DFT results

Calculations on AuBiPd$_{4}$ [C2/m] with r2SCAN meta-GGA yield a unit cell volume (Z = 2) of 202.9 Å³.
Calculations on AlRu$_{5}$Ta$_{4}$ [P4/mmm] with BEEF-vdW yield a unit cell volume (Z = 1) of 156.1 Å³.
With r²SCAN+rVV10, we obtain for AcK$_{2}$Se$_{4}$Y [P2/m] a unit cell volume (Z = 1) of 250.6 Å³.
Calculations on CrPd$_{6}$Rh [P4/mmm] with DFT (PBEsol) (remark: doubtful) yield a unit cell volume (8 atoms) of 113.8 Å³.
With DFT (PBE), we obtain for Na5HoTe4 [I41/amd] a unit cell volume (Z = 4) of 1488 Å³.
Calculations on HfLu$_{2}$MgO$_{6}$ [R3] with r2SCAN meta-GGA yield a unit cell volume (hexagonal axes, 30 atoms) of 371.6 Å³.
With r²SCAN+D3(BJ), we obtain for defect chalcopyrite HgGa2S4 [I-4] a unit cell volume (Z = 2) of 316.2 Å³.
Calculations on GaTa [Cmmm] with OFR2 yield a unit cell volume of 64.38 Å³ and a number of formula units Z of 2.